Ce2GeAt2 in P-3m1 by r²SCAN+rVV10 → theoretical single-layer band gap 0.22 eV, theoretical lowest single-layer direct bandgap 0.23 eV, theoretical energy gap of an isolated layer including spin–orbit effects 0.06 eV
GeSbTe in Pnna by r²SCAN+rVV10 → theoretical single-layer band gap 1.46 eV, theoretical lowest single-layer direct bandgap 1.57 eV, theoretical energy gap of an isolated layer including spin–orbit effects 1.40 eV
Bi2IrSe4Cl in C2/m, No. 12 by DFT-HSE06 → theoretical single-layer band gap 1.63 eV
FeTl$_2$Cl$_2$F$_2$ in C2/m by DFT-HSE06 → theoretical single-layer band gap 3.32 eV
platinum sulfide PtS$_2$ in P2$_1$/c by DFT-HSE06 → theoretical single-layer band gap 3.03 eV